Tersoff (force field) predicts that silicon(IV) oxide [#82] has a unit cell volume (24 atoms) of 401.6 Å³.

r²SCAN gives MnCuTlS2 [#9] a unit cell volume (Z = 4) of 408.2 Å³.

r2SCAN+rVV10 predicts that Bi2MnSe4 [R-3m] has a unit cell volume (hexagonal axes, 21 atoms) of 555.2 Å³.

r²SCAN gives iridium(IV) selenide [#136] a unit cell volume (Z = 2) of 124.5 Å³ and a volume per atom of 20.75 Å³.

PBE gives TaRu3 [P63/mmc] a unit cell volume (Z = 2) of 118.5 Å³.

r²SCAN gives Zn2RhTi3 [#99] a unit cell volume of 91.23 Å³ and a number of atoms in the cell of 6.

PET-OMat-S (machine-learned potential) gives Bi2Zn2Ba [#164] a unit cell volume of 162.5 Å³, a number of atoms in the cell of 5 and a volume per atom of 32.50 Å³.

r²SCAN predicts that Ir2Ta4N [#227] has a unit cell volume of 1681 Å³ and a number of formula units Z of 16.